{"formula": "Sn2O3", "sg": "C2/m", "case": "+2% biaxial strain in the (001) plane", "xc": "MACE-MPA-0+D3(BJ) (machine-learned potential)", "remark": "without LO-TO splitting", "highest-frequency Γ mode without LO–TO splitting [cm⁻¹]": 576}
{"formula": "ZnTiO3", "sg": "P-1", "xc": "GGA-PBEsol", "remark": "without LO-TO splitting", "highest-frequency Γ mode without LO–TO splitting [cm⁻¹]": 840}
{"formula": "KAuO2", "sg": "C2/m", "xc": "GGA-PBEsol", "remark": "without LO-TO splitting", "highest-frequency Γ mode without LO–TO splitting [cm⁻¹]": 586}
{"formula": "double perovskite TiZnGd2O6", "xc": "r²SCAN", "remark": "without LO-TO splitting", "highest-frequency Γ mode without LO–TO splitting [cm⁻¹]": 689}
{"formula": "Mg2SnGeN4", "sg": "Pmn21", "xc": "r²SCAN", "remark": "without LO-TO splitting", "highest-frequency Γ mode without LO–TO splitting [cm⁻¹]": 729}
{"formula": "lutetium stannate (Lu2Sn2O7)", "sg": "Fd-3m, #227", "xc": "r2SCANh", "remark": "without LO-TO splitting", "highest-frequency Γ mode without LO–TO splitting [cm⁻¹]": 781}
{"formula": "Fe7Pd intermetallic", "sg": "Im-3m, #229", "xc": "r²SCAN", "remark": "without LO-TO splitting", "highest-frequency Γ mode without LO–TO splitting [cm⁻¹]": 307}
{"formula": "aluminum germanide Al2Ge", "sg": "P-3m1, #164", "xc": "BEEF-vdW", "remark": "without LO-TO splitting", "highest-frequency Γ mode without LO–TO splitting [cm⁻¹]": 226}
{"formula": "SnSiO4", "sg": "I-4, #82", "case": "2.5 GPa", "xc": "r²SCAN", "remark": "without LO-TO splitting", "highest-frequency Γ mode without LO–TO splitting [cm⁻¹]": 964}
{"formula": "TiTe", "sg": "P-6m2", "xc": "r²SCAN", "remark": "without LO-TO splitting", "highest-frequency Γ mode without LO–TO splitting [cm⁻¹]": 245}
{"formula": "cadmium thorium fluoride CdThF6", "sg": "Fm-3m, #225", "case": "in the CaThF6 lattice", "xc": "r²SCAN", "remark": "without LO-TO splitting", "highest-frequency Γ mode without LO–TO splitting [cm⁻¹]": 570}
{"formula": "tin(IV) oxide (SnO2)", "sg": "I-4, #82", "xc": "GGA-PBEsol", "remark": "without LO-TO splitting", "highest-frequency Γ mode without LO–TO splitting [cm⁻¹]": 812, "experiment": "SnO2 (rutile, P42/mnm): highest zone-centre phonon = 782 cm⁻¹ (single crystal, B2g, Raman active)"}